First-principles data

r²SCAN predicts that InBiS2 in C2/m has an average volume per atom of 26.0 Å³/atom.
r²SCAN gives HfVCo4 in F-43m an average volume per atom of 12.9 Å³/atom.